formula & functional & result \\
\hline
Pm-3m TmTl(110) on Pm-3m HoTl(110) & r2SCAN+rVV10 & W_sep 2.06 J/m^2; shortest nearest-neighbor distance across the interface 3.22 Å; ΔΦ (film relative to the substrate) 0.0567 eV \\
Cu(001) on Nb2C(01−12) (anti-CdI2 structure) & r2SCAN+rVV10 & W_sep 3.29 J/m^2; work of adhesion Wad (at most 2γ_metal) 3.29 J/m^2; contact angle θ 51 degrees; interfacial distance 1.74 Å \\